Within r2SCAN+rVV10, triclinic Rb2STe2V (P-1, triclinic) is found to have a ΔE_hull of 68 meV atom⁻¹, an E_coh of 3.51 eV/atom, a mass density of 3.84 g/cc and a formation enthalpy with spin-orbit coupling of -1.064 eV/atom.
trigonal Cs2F6Ti (P-3m1, trigonal) was studied in DFT-r2SCAN, where its Fröhlich polaron coupling constant for holes equals 27.4 and its mean LO phonon frequency ωLO equals 32 meV.
Within r2SCAN shifted to the HSE06 gap, monoclinic Fr2H5N (Cm, monoclinic) is found to have a refractive index at 589 nm at 13° to the c axis of 1.73, an index of refraction along b at a wavelength of 589 nm of 1.74 and a refractive index at 589 nm in a direction 20° from the a axis of 1.76.
Within r2SCANh, trigonal Fe4O7Sr (P-31c, trigonal) is found to have a computed band gap Eg of 2.73 eV.
Within DFT-r2SCAN, a (100)-oriented orthorhombic Ba2In4PdPt surface (Amm2, orthorhombic) (terminated by half a layer of BaPd, with In beneath) is found to have an outward relaxation of surface Ba atoms relative to the slab center of -0.06 Å and an outward relaxation of surface Pd atoms relative to the slab center of -0.48 Å.
orthorhombic Ag7Ca2 (Cmcm, orthorhombic) was studied in DFT-r2SCAN, where its C44 equals 24.9 GPa, its C55 equals 23.8 GPa and its C66 equals 24.3 GPa.
Within r2SCAN+rVV10, Fm-3m NdSb(100) on P63/m LaBr3(11-20) (remark: this method failed a lab check: work of separation) is found to have a W_sep of 0.39 J/m².
Within DFT-r2SCAN, the (10-3) surface of Ni3PdSn4 (P21/m) (no spin) is found to have an E_vac − EF of 4.31 eV.
Within r2SCAN+rVV10, the Ir(111)/ZrSi(111) (FeB structure) interface (remark: this method failed its lab check) is found to have a W_sep of 4.51 J/m², a work of adhesion (capped at twice the metal surface energy) of 4.51 J/m² and an equilibrium contact angle of 56 °.
monoclinic Au4Pd3Sc2 (C2/m, monoclinic) was studied in DFT-r2SCAN, where its V/N equals 16.9 Å^3/atom.
monoclinic Br4SbSc4Te (P2/m, monoclinic) was studied in DFT-r2SCAN, where its G equals 11 GPa and its Young's modulus E equals 27 GPa.
Within DFT-HSE06, Rb2U3IrO12 (R-3m) is found to have a size of the largest magnetic moment inside any iridium atomic sphere of 0.49 μB.
Within r2SCAN with HSE06 band edges, N vacancy in NaLiB2N2H10 (P-1) (site 2i at 0.11 0.76 0.14) is found to have a photoluminescence linewidth at 300 K for recombination of a valence-band hole with the defect in charge state -1 of 0.84 eV.
Within r2SCAN+rVV10 shifted to the HSE06 gap, monoclinic K4P4Sr2Ti (Cc, monoclinic) is found to have a computed excess of the optical onset over the energy gap of 0.14 eV, a direct absorption edge (α = 10 μm⁻¹) of 2.49 eV, a direct absorption coefficient at 589 nm of 0.00 per μm and a limiting efficiency of a 0.5-micrometre-thick solar cell based on the direct absorption spectrum of 16.3 %.
Within DFT-r2SCAN, a (0001)-oriented trigonal BaSn2SrZn2 surface (P-3m1, trigonal) (terminated by half a layer of Sr, with ZnSn beneath) is found to have an isotropic surface stress f (tensile positive) of -0.4 N/m.
Within N12, rhombohedral F6PbPt (R-3, rhombohedral) is found to have a mean electronic dielectric constant ε∞ of 3.106 and an orientationally averaged refractive index in the long-wavelength limit of 1.762.
Within DFT-r2SCAN, monoclinic GaLaNi (C2/m, monoclinic) is found to have a computed band gap Eg of 0.00 eV.
Within DFT-r2SCAN, cubic CoGeMnV (F-43m, cubic) is found to have a magnetic moment of 0.00 μB per atom.
Within r2SCAN+rVV10, a (101)-oriented tetragonal AsBSi2 surface (I-42d, tetragonal) is found to have a specific surface energy of 1.71 J/m².
Within HSE06+SOC, hole-type charge carriers in silinaite (NaLiSi2O5·2H2O) is found to have a thermoelectric power (TEP) at 900 K with doping of 1e+18 per cubic centimetre of 823 uV/K, a thermoelectric power (TEP) at 900 K with doping of 1e+19 per cubic centimetre of 625 uV/K, a thermoelectric power (TEP) at 900 K with doping of 1e+20 per cubic centimetre of 426 uV/K and a thermoelectric power (TEP) at 900 K with doping of 1e+21 per cubic centimetre of 226 uV/K.
Within DFT-r2SCAN, monoclinic NbP2 (C2/m, monoclinic) (under biaxial strain of +1% in the (001) plane) is found to have a frequency of the lowest Γ-point optical mode (negative values denote imaginary frequencies) of 169.0 1/cm.
tetragonal AgCuSe4SnZn (I-4, tetragonal) was studied in r2SCAN+rVV10, where its effective mass of conduction electrons within the a–b plane equals 0.054 m_0 and its c-axis electron effective mass equals 0.044 m_0.
Within SevenNet-0 (machine-learned potential), TaWIr6 (P-6m2) (+2% biaxial strain in the (0001) plane, other dimensions held) is found to have an E_strained − E_unstrained of 26.15 meV atom⁻¹ and a direction-averaged in-plane stress σip (positive for tension) of 13.31 GPa.
Within DFT-r2SCAN, Ba2SrSc2O6 (I4/mmm) (at 600 K) is found to have a median MFP of heat-carrying phonons of 4.6 nm, a median heat-carrier speed of 2.7 km/s and a median relaxation time of heat-carrying phonons of 2.3 ps.